Cd6S2Te3Se (space group Cm) by Stillinger-Weber (force field) -> unit cell volume 711.9 Å³, number of atoms in the cell 24
3C-CGe by r2SCAN meta-GGA -> unit cell volume 95.31 Å³, number of atoms in the cell 8, volume per atom 11.91 Å³
Al3As2InP2 (space group Amm2) by r2SCAN+SOC -> unit cell volume 366.6 Å³, number of formula units Z 2
Ca2Hg6S5Se3 (space group P3m1) by PET-OMat-S+D3(BJ) (machine-learned potential) -> unit cell volume 453.3 Å³, number of atoms in the cell 16